Calculated properties

With r2SCAN meta-GGA, we obtain for YMg2Ga2 (space group I4/mmm) an electric field gradient Vzz at Y of 2.98 ×10²¹ V/m², an EFG asymmetry parameter η at the Y site of 0.00, an electric field gradient Vzz at Mg of -0.69 ×10²¹ V/m², an EFG asymmetry parameter η at the Mg site of 0.00, a magnitude of e²qQ/h at the Mg site of 3.30 MHz and a highest ν_NQR(Mg) of 0.990 MHz.

With r2SCAN+rVV10, we obtain for KTaSe3 (space group P63mc) an electric field gradient Vzz at K of 0.80 ×10²¹ V/m², an EFG asymmetry parameter η at the K site of 0.00, a magnitude of e²qQ/h at the K site of 1.17 MHz, a highest ν_NQR(K) of 0.584 MHz, an electric field gradient Vzz at Ta of -9.38 ×10²¹ V/m² and an EFG asymmetry parameter η at the Ta site of 0.00.

With r2SCAN+rVV10, we obtain for SrBi2Sb (space group P4/mmm) an electric field gradient Vzz at Sr of 1.42 ×10²¹ V/m², an EFG asymmetry parameter η at the Sr site of 0.00, a magnitude of e²qQ/h at the Sr site of 10.5 MHz, a highest ν_NQR(Sr) of 1.74 MHz, an electric field gradient Vzz at Bi of 50.3 ×10²¹ V/m² and an EFG asymmetry parameter η at the Bi site of 0.12.

With r2SCAN meta-GGA, we obtain for α-NbPt3 an electric field gradient Vzz at Nb of 4.10 ×10²¹ V/m², an EFG asymmetry parameter η at the Nb site of 0.18, a magnitude of e²qQ/h at the Nb site of 31.7 MHz and a highest ν_NQR(Nb) of 5.27 MHz.